Simulation summary

[r²SCAN+U] C2 O6 V1 (space group C2/c): m(V) = 0.82 μ_B